Calculated properties

Calculations on Ag3SeO3F3 (space group R3) with r2SCAN with spin–orbit coupling (remark: The undoped crystal's own electrons and holes change the coefficient by 10 μV/K or more up to 10²¹ per cm³ at 300 K, up to 10²¹ at 600 K and up to 10²¹ at 900 K, and the second set's often at heavier doping and lower temperature too. Those values, of which some even have their sign reversed, hang on the overlap, and on giving electrons and holes the same relaxation time. r2SCAN can close a real gap. HSE06 gives these bands a gap of 0.95 eV; The holes are so heavy that they may hop rather than move in bands, which the calculation assumes) yield a undoped Seebeck coefficient with scattering by density of states (300 K) of -51 μV/K, a undoped Seebeck coefficient with scattering by density of states (600 K) of -48 μV/K and a undoped Seebeck coefficient with scattering by density of states (900 K) of -47 μV/K.
With HSE06, we obtain for CsNaTiO3 (space group Cmcm) an electronic permittivity of 3.27, a refractive index of 1.81, a birefringence of 0.182, a reflectance below the gap of 0.083 and an electronic polarisability of 9.75 Å³ per formula unit.
With HSE06, we obtain for Rb2AcYTe3S (space group Pm) (remark: doubtful: it includes the strain energy of another functional's geometry) an energy of mixing from Rb2AcYTe4 and Rb2AcYS4 in the P2/m structure of 40.15 meV/atom.
With HISS, we obtain for Cu substituting for Zn in EuZn2Sb2 (space group P-3m1) (under -2% of biaxial strain in the (0001) plane (on the ordered crystal's own axes), 1 in 12) a density of states within about 0.4 eV of the Fermi level of 0.127 states/eV per atom, a spin polarisation near the Fermi level of 23.52 %, a net spin moment of the cell of 41.53 μB and a largest spin moment on one atom of 6.921 μB.
Calculations on LaHg2Cd (space group Fm-3m) with r²SCAN yield a mean Bader charge (La) of 1.51 e, a mean Bader charge (Hg) of -0.77 e and a mean Bader charge (Cd) of 0.02 e.
With r2SCAN+rVV10, we obtain for NaAuGa2Te4 (space group P1) a density of 5.87 g/cm³ and a cohesive energy of 3.06 eV/atom.
Calculations on VCoNi (space group Cmcm) with r²SCAN yield a nearest neighbours (V–Ni) of 2.40 Å and a nearest neighbours (V–Co) of 2.47 Å.
Calculations on a TiSi2(111) [Fddd]/Si3N4(10-10) [P31c] stack with r2SCAN+rVV10 (remark: this method failed a lab check: work of separation) yield a work of separation of 2.00 J/m².
Calculations on the 193Ir Mössbauer parameters of La5IrSi2 (space group Pnma) with r²SCAN yield an isomer shift against Ir metal (Ir) of 3.06 mm/s.
With r2SCAN+rVV10, we obtain for a Co2MnSi(110) [Fm-3m]/Cu2CdGeSe4(001) [I-42m] stack a shortest distance across of 2.28 Å and an interface dipole of 0.10 eV.
With r²SCAN, we obtain for Ba2In2O5 (space group Pmm2) (at 300 K) a lattice thermal conductivity (a) of 3.1 W/(m K), a lattice thermal conductivity (b) of 2.4 W/(m K) and a lattice thermal conductivity (c) of 2.1 W/(m K).
With r2SCAN+rVV10, we obtain for Ba2RhCuSb2 (space group P-6m2) a mean interband ε2 from 800 to 2500 nm of 9.4.
With r²SCAN, we obtain for MgMn2Zn (space group P3m1) a magnetic moment of 0.0 μB/atom.
Calculations on LiYF4 (YLF) (space group I41/a) with r²SCAN yield a mean Bader basin volume (Li) of 3.1 Å³, a mean Bader basin volume (Y) of 11.6 Å³ and a mean Bader basin volume (F) of 14.2 Å³.
With r2SCAN+U, we obtain for Mg3Ni3MnO8 (space group R-3m) a bulk over shear modulus of 1.61, a longitudinal sound speed of 7.89 km/s, a transverse sound speed of 4.60 km/s, a mean sound speed of 5.11 km/s, a Debye temperature of 713 K and a minimum lattice thermal conductivity of 2.1 W/(m K).
Calculations on C12H12Ag2N8Zn (space group P-421c) with r2SCAN+rVV10 yield a volume of 11 Å³/atom.
Calculations on BaAgScS3 (space group P21/m) with r²SCAN yield an electron mass (along b) of 0.40 m_e, an electron mass (at 6° from a) of 0.47 m_e and an electron mass (at 6° from the normal to the ab plane) of 2.4 m_e.
Calculations on CrMnRhSi (space group F-43m) with r²SCAN yield a log moment slope with log volume of 1.79 and a hydrostatic bulk modulus of 157 GPa.
With r2SCAN+rVV10, we obtain for a ThSe(100) [Fm-3m]/ZnS(110) [F-43m] stack (remark: this method failed a lab check: work of separation) a work of separation of 0.637 J/m².
With r²SCAN, we obtain for Ni3SiB (space group C2/m) an elastic constant (C44) of 88.7 GPa, an elastic constant (C55) of 74.4 GPa, an elastic constant (C66) of 64.2 GPa, an elastic constant (C15) of 27.0 GPa, an elastic constant (C25) of -5.0 GPa and an elastic constant (C35) of 20.8 GPa.
Calculations on Sc4SbN3 (space group P63/mmc) (temperature: 300 K) with r²SCAN yield a frequency below which heat is carried in 100 nm grains (50%) of 154 cm-1 and a frequency below which heat is carried in 100 nm grains (90%) of 275 cm-1.
Calculations on Co2MnGe (space group Fm-3m) with r2SCAN0 (remark: in its own antiferromagnetic order) yield a magnetic moment of 0.0 μB/atom. Experiment gives Co2MnGe (Fm-3m) a saturation moment per atom of 1.28 μB.
With r2SCAN+rVV10, we obtain for a Pt2Te3(0001) [R-3m]/Ni2In3(10-10) [P-3m1] stack a work of separation of 1.05 J/m², a shortest distance across of 2.44 Å and a contact potential of 0.29 eV.
With r²SCAN, we obtain for Rb2LaNb2O7Cl (space group P4/mmm) a field gradient Vzz (Rb) of 0.87 ×10²¹ V/m², a field gradient's asymmetry (Rb) of 0.00, a quadrupole coupling size (Rb) of 2.79 MHz, a highest NQR line (Rb) of 1.40 MHz, a field gradient Vzz (La) of 4.09 ×10²¹ V/m² and a field gradient's asymmetry (La) of 0.00.
With r²SCAN, we obtain for Sr3CaSn12 (space group P4/mmm) a resistivity times mean free path along worst axis of 24.7 ×10⁻¹⁶ Ω m².
Calculations on Sc3GaN4 (space group Pmmm) with r²SCAN yield a theoretical smallest direct gap of 0.907 eV.
With r²SCAN, we obtain for LaRuAl4 (space group Pmma) a permittivity at 633 nm (ε1) of 3.6 and a permittivity at 633 nm (ε2) of 22.
With r²SCAN, we obtain for La15In4Sn (space group P4/mmm) a volume of 33 Å³/atom.
Calculations on a vacancy on the mercury sublattice (VHg) in Hg2GeSiAs4 (space group I-4) (2c site (0, 0.5, 0.25), most favorable growth conditions for this defect) with r2SCAN+rVV10 with HSE06 band edges yield a formation energy with Fermi level in mid gap of 0.95 eV.
Calculations on VWSb (space group I4/mmm) with r2SCAN+rVV10 yield a states at the Fermi level of 0.39 per eV per atom.
With r²SCAN, we obtain for Sc3CoRu2Sn3 (space group P-62m) a unscreened plasma energy of free electrons of 3.39 eV, a least unscreened plasma energy over polarisations of 2.63 eV, a lowest plasmon of 16.01 eV, a sunlight absorbed by an opaque piece of 48 %, a daylight through a 10 nm film of 24 % and a width of hyperbolic range of 0.00 eV.
Calculations on TiRhPtAl (space group I-4m2) with r²SCAN yield a shear modulus of 87.4 GPa, a Young's modulus of 231 GPa, a Poisson ratio of 0.32, a density of 10.7 g/cm³, a hydrostatic bulk modulus of 215 GPa and a universal anisotropy index of 0.92.